HSEsol gives monoclinic intermetallic RhPt5 (space group C2/m) (+1.2% [100] uniaxial strain) a density of states within about 0.2 eV of the Fermi level of 1.278 states/eV per atom, an energy relative to the unstrained cell of 1.364 meV/atom and a uniaxial stress, positive in tension of 1.729 GPa.
r²SCAN+rVV10 predicts that monoclinic C6H9ClN2O2 (space group C2/c) has a nearest neighbours (H–O) of 1.00 Å, a nearest neighbours (H–N) of 1.04 Å, a nearest neighbours (C–H) of 1.09 Å, a nearest neighbours (C–N) of 1.32 Å, a nearest neighbours (C–O) of 1.32 Å and a nearest neighbours (C–C) of 1.35 Å.
r²SCAN+rVV10 predicts that tetragonal intermetallic Ba2Au4SnBi3 (space group P-4m2) has a states at the Fermi level of 0.31 per eV per atom.
r²SCAN+U predicts that pseudobrookite Sc2TiO5 has a formation energy of -3.70 eV per atom.
r²SCAN+rVV10 shifted to the HSE06 gap predicts that orthorhombic K2SrCdSb2 (potassium strontium cadmium antimonide) (space group Pmc21) has a refractive index at long wavelengths of 3.01, an electronic permittivity of 9.05, a refractive index at 589 nm of 3.78, a birefringence at long wavelengths of 0.128, a birefringence at 589 nm of 0.431 and an onset of direct absorption at 1 per μm of 1.02 eV.
MACE-MPA-0 (machine-learned potential) predicts that Fe3Ni (space group P4/mmm) has a formation energy of 0.02 eV per atom.
r²SCAN+rVV10 predicts that Mg3Sb2 (space group C2/m) has an electron mass (along c) of 0.22 m_e, an electron mass (along b) of 0.31 m_e and an electron mass (normal to the bc plane) of 0.35 m_e.
DFT-PBEsol predicts that tetragonal intermetallic Mo2RuIr5Al4 (space group I4/mmm) (+1.6% [100] uniaxial strain) has a lowest optical phonon at the zone centre (negative if imaginary) of 99.13 cm⁻¹.